* Eu1 Ir1 Sn2 (Cmcm): DFT (r2SCAN) (remark: other calculations of this phase find no net moment) total magnetic moment 6.87 μB per formula unit
* B1 Ge1 O3 (Cm): DFT (r2SCAN) net moment 0.00 μB/formula unit
* Ga2 S4 Te1 (I4/m): HSE06+D3 total magnetic moment per formula unit 0.00 μB
* Ca1 Mg2 Sc1 (P4/mmm): DFT (r2SCAN) total spin moment 0.3 μB per formula unit
* As2 Co2 Sr1 (I4/mmm): DFT (PBEsol) (remark: other calculations of this phase find no net moment) total magnetic moment 0.78 μB/formula unit
* Bi1 Sm1 Te3 (R3m): r2SCAN+D4 (remark: 4f moments left out) total magnetic moment 0.00 μB per formula unit
* Ge2VBiS5 (P3m1): DFT (r2SCAN) (remark: another spin order may be lower) total spin moment per formula unit 2.01 μB
* Heusler Ni₂NbAl: optB86b-vdW total magnetic moment 0.00 μB per formula unit
* cesium sodium iron chloride double perovskite: HISS (remark: other calculations of this phase find no net moment) total magnetic moment 5.0 μB per formula unit
* Cu2 O4 Si1 (P4₂/mcm): r2SCAN+U net moment 0.00 μB per formula unit
* Al1 Cs2 In2 Rb1 Se6 (I4/mcm): r2SCAN+rVV10 total spin moment 0.00 μB/formula unit
* Mn1 O6 Pd3 (Cmmm): AM05 (remark: other calculations of this phase find no net moment) magnetic moment 4.29 μB/formula unit